Calculated properties

[r2SCAN shifted to the HSE06 gap] Ca3SnF2 (space group Cmcm): calculated onset above band gap = 0.28 eV, onset of direct absorption at 10 per μm = 1.90 eV, efficiency of an ideal solar cell 0.5 μm thick by direct absorption = 24.2 %
[r2SCAN+rVV10 shifted to the HSE06 gap] Cs3CuTeS9 (space group Cmce): calculated onset above band gap = 0.12 eV, onset of direct absorption at 10 per μm = 3.05 eV, direct absorption at 589 nm = 0.00 per μm, efficiency of an ideal solar cell 0.5 μm thick by direct absorption = 12.3 %
[r2SCAN+rVV10 shifted to the HSE06 gap] Tl2Ce2NpS6 (space group C2/m): calculated onset above band gap = 0.10 eV, onset of direct absorption at 10 per μm = 2.10 eV, efficiency of an ideal solar cell 0.5 μm thick by direct absorption = 14.4 %
[r2SCAN shifted to the HSE06 gap] Ca2AgFeO3Se (space group P4/nmm): calculated onset above band gap = 0.17 eV, onset of direct absorption at 10 per μm = 2.82 eV, direct absorption at 589 nm = 0.00 per μm, efficiency of an ideal solar cell 0.5 μm thick by direct absorption = 13.3 %
[r2SCAN+rVV10 shifted to the HSE06 gap] RbNaCe2S4 (space group Imma): calculated onset above band gap = 0.15 eV, onset of direct absorption at 10 per μm = 5.12 eV, direct absorption at 589 nm = 0.00 per μm, efficiency of an ideal solar cell 0.5 μm thick by direct absorption = 9.0 %
[r2SCAN+rVV10 shifted to the HSE06 gap] Tl2PbSiO4 (space group Pmn21): calculated onset above band gap = 0.66 eV, onset of direct absorption at 10 per μm = 3.42 eV, direct absorption at 589 nm = 0.00 per μm, efficiency of an ideal solar cell 0.5 μm thick by direct absorption = 3.6 %
[r2SCAN+rVV10 shifted to the HSE06 gap] C6H7IN2S (space group P-1): calculated onset above band gap = 0.11 eV, onset of direct absorption at 10 per μm = 2.85 eV, direct absorption at 589 nm = 0.00 per μm, efficiency of an ideal solar cell 0.5 μm thick by direct absorption = 14.3 %
[r2SCAN+rVV10 shifted to the HSE06 gap] C18H32Cl2N2O4 (space group P-1): calculated onset above band gap = 0.75 eV, onset of direct absorption at 10 per μm = 3.48 eV, direct absorption at 589 nm = 0.00 per μm, efficiency of an ideal solar cell 0.5 μm thick by direct absorption = 1.4 %
[r2SCAN shifted to the HSE06 gap] MgZnMo2N4 (space group P-3m1): calculated onset above band gap = 1.28 eV, onset of direct absorption at 10 per μm = 2.86 eV, direct absorption at 589 nm = 0.00 per μm, efficiency of an ideal solar cell 0.5 μm thick by direct absorption = 4.3 %
[r2SCAN+rVV10 shifted to the HSE06 gap] YICl (space group C2/m): calculated onset above band gap = 0.32 eV, onset of direct absorption at 10 per μm = 1.43 eV, direct absorption at 589 nm = 18 per μm, efficiency of an ideal solar cell 0.5 μm thick by direct absorption = 24.8 %
[r2SCAN+rVV10 shifted to the HSE06 gap] CsAgOsBr6 (space group P312): calculated onset above band gap = 0.02 eV, onset of direct absorption at 10 per μm = 1.30 eV, direct absorption at 589 nm = 6.9 per μm, efficiency of an ideal solar cell 0.5 μm thick by direct absorption = 28.0 %
[r2SCAN shifted to the HSE06 gap] BeSnN2 (space group Pna21): calculated onset above band gap = 0.07 eV, onset of direct absorption at 10 per μm = 3.46 eV, direct absorption at 589 nm = 0.00 per μm, efficiency of an ideal solar cell 0.5 μm thick by direct absorption = 10.2 %
[r2SCAN shifted to the HSE06 gap] CeAg2UO2Te2 (space group P4mm): calculated onset above band gap = 0.08 eV, onset of direct absorption at 10 per μm = 1.03 eV, direct absorption at 589 nm = 13 per μm, efficiency of an ideal solar cell 0.5 μm thick by direct absorption = 27.5 %
[r2SCAN shifted to the HSE06 gap] terbium sesquiselenide (Tb2Se3) (space group Pnma) (remark: 4f levels left out): calculated onset above band gap = 0.71 eV, onset of direct absorption at 10 per μm = 2.31 eV, direct absorption at 589 nm = 6.0 per μm, efficiency of an ideal solar cell 0.5 μm thick by direct absorption = 15.3 %
[r2SCAN+U+rVV10 shifted to the HSE06 gap] FePtCl6 (space group C2/c): calculated onset above band gap = 0.02 eV, onset of direct absorption at 10 per μm = 3.14 eV, direct absorption at 589 nm = 0.00 per μm, efficiency of an ideal solar cell 0.5 μm thick by direct absorption = 15.0 %
[r2SCAN+U+rVV10 shifted to the HSE06 gap] LiTi3Cl8 (space group Cm): calculated onset above band gap = 0.24 eV, onset of direct absorption at 10 per μm = 1.06 eV, direct absorption at 589 nm = 0.17 per μm, efficiency of an ideal solar cell 0.5 μm thick by direct absorption = 18.0 %
[r2SCAN+rVV10 shifted to the HSE06 gap] Cs2Ce2PaSe6 (space group C2/m): calculated onset above band gap = 0.02 eV, onset of direct absorption at 10 per μm = 4.18 eV, direct absorption at 589 nm = 0.00 per μm, efficiency of an ideal solar cell 0.5 μm thick by direct absorption = 15.6 %
[r2SCAN shifted to the HSE06 gap] Ag2RhF8 (space group C2/m): calculated onset above band gap = 0.18 eV, onset of direct absorption at 10 per μm = 1.98 eV, efficiency of an ideal solar cell 0.5 μm thick by direct absorption = 22.9 %
[r2SCAN+U shifted to the HSE06 gap] SrFeF6 (space group P-1): calculated onset above band gap = 0.16 eV, onset of direct absorption at 10 per μm = 3.91 eV, direct absorption at 589 nm = 0.31 per μm, efficiency of an ideal solar cell 0.5 μm thick by direct absorption = 14.7 %
[r2SCAN shifted to the HSE06 gap] BaAuF6 (space group C2/m): calculated onset above band gap = 0.04 eV, onset of direct absorption at 10 per μm = 2.67 eV, direct absorption at 589 nm = 0.00 per μm, efficiency of an ideal solar cell 0.5 μm thick by direct absorption = 1.9 %
[r2SCAN+U shifted to the HSE06 gap] Sr2AlWO6 (space group I4/mmm): calculated onset above band gap = 1.64 eV, onset of direct absorption at 10 per μm = 2.90 eV, direct absorption at 589 nm = 0.076 per μm, efficiency of an ideal solar cell 0.5 μm thick by direct absorption = 4.2 %
[r2SCAN+rVV10 shifted to the HSE06 gap] KSbSeS (space group P-1): calculated onset above band gap = 0.19 eV, onset of direct absorption at 10 per μm = 2.71 eV, direct absorption at 589 nm = 0.93 per μm, efficiency of an ideal solar cell 0.5 μm thick by direct absorption = 18.0 %
[r2SCAN+rVV10 shifted to the HSE06 gap] C16H8O3 (space group P-1): calculated onset above band gap = 0.01 eV, onset of direct absorption at 10 per μm = 2.79 eV, direct absorption at 589 nm = 0.00 per μm, efficiency of an ideal solar cell 0.5 μm thick by direct absorption = 7.0 %
[r2SCAN+rVV10 shifted to the HSE06 gap] Ba4AsPBr2 (space group P2/m): calculated onset above band gap = 0.05 eV, onset of direct absorption at 10 per μm = 2.49 eV, direct absorption at 589 nm = 6.5 per μm, efficiency of an ideal solar cell 0.5 μm thick by direct absorption = 26.1 %